First-principles data

CaGeO$_{5}$Zr [C2/c, no. 15] | DFT (PBEsol) | volume of the unit cell 425.6 Å³ | number of formula units Z 4 | volume per atom 13.30 Å³